First-principles data

* NbMoO4 [Cmmm, orthorhombic]: r²SCAN+U total magnetic moment per atom 0.00 μB per atom
* Sr2CuCrO3S [P4/nmm, tetragonal]: r2SCAN total magnetic moment per atom 0.00 μB per atom
* Ta2CoP [P21/m, monoclinic]: r2SCAN total magnetic moment per atom 0.11 μB per atom
* PuCd3 [Pm-3m, cubic]: HSE06 (remark: not the ground state) total magnetic moment per atom 0.00 μB per atom
* Be4GeSi [Cmmm, orthorhombic]: SCAN total magnetic moment per atom 0.00 μB per atom
* metaarsenic acid (HAsO3) [P1, triclinic]: r²SCAN+D4 total magnetic moment per atom 0.00 μB per atom
* CuGa3As2Se2 [P-4m2]: r²SCAN+rVV10 total magnetic moment per atom 0.00 μB per atom
* Mn3Pb [Fm-3m, cubic], on the lattice of Mn3Ge: r²SCAN+rVV10 total magnetic moment per atom 1.78 μB per atom